Computed values

r2SCAN+SOC gives Y2GeTaN5 (Cmc2_1, no. 36) (remark: The undoped crystal's own electrons and holes change the coefficient by 10 μV/K or more up to 10¹⁸ per cm³ at 600 K and up to 10¹⁹ at 900 K, and the second set's often at heavier doping and lower temperature too. Those values, of which some even have their sign reversed, hang on the gap, and on giving electrons and holes the same relaxation time. r2SCAN usually makes a gap too narrow. HSE06 gives these bands a gap of 1.14 eV) a ratio of a-axis electrical conductivity to relaxation time at 300 K without doping of 1.4e-05 ×10¹⁸ per Ω m s, a ratio of a-axis electrical conductivity to relaxation time at 600 K without doping of 0.018 ×10¹⁸ per Ω m s, a ratio of a-axis electrical conductivity to relaxation time at 900 K without doping of 0.26 ×10¹⁸ per Ω m s, an intrinsic b-axis conductivity normalised by the relaxation time τ at 600 K of 0.0043 ×10¹⁸ per Ω m s and an intrinsic b-axis conductivity normalised by the relaxation time τ at 900 K of 0.061 ×10¹⁸ per Ω m s. r2SCAN+rVV10 predicts that C38H24Co2N6O10 (P-1, no. 2) has an average N Bader charge of -1.34 e, an average H Bader charge of 0.13 e, an average Co Bader charge of 1.40 e, an average C Bader charge of 0.39 e and an average O Bader charge of -1.26 e. r2SCAN+U+rVV10 gives CsCeCo2Br8 (R-3, no. 148) a volume per atom of 32.9 Å^3/atom. r2SCAN gives L10 MnGa a density of 7.33 g/cm3, a decomposition energy (negative if stable) of -50 meV per atom, an energy of cohesion of 3.27 eV atom⁻¹ and a N(EF) of 0.33 per eV per atom.